Co3Ni4Rh (space group C2/m); r2SCAN + spin-orbit coupling; magnetic anisotropy constant 1.93 MJ/m³; magnetic anisotropy energy 0.15 meV per magnetic atom; magnetic anisotropy field 3.9 T; magnetic hardness parameter 1.26; bound on the energy product 306 kJ/m³; spin magnetisation 1.24 T
tetragonal HfCrIr₂ (space group P4/mmm); r2SCAN meta-GGA; permittivity at 633 nm (ε1) 1.9; permittivity at 633 nm (ε2) 26